DFT results

Within r2SCAN+rVV10 with HSE06 band edges, Cs2S3(110)/Ge(111) is found to have a valence offset (film less substrate) of -1.21 eV and a conduction offset (film less substrate) of 0.535 eV.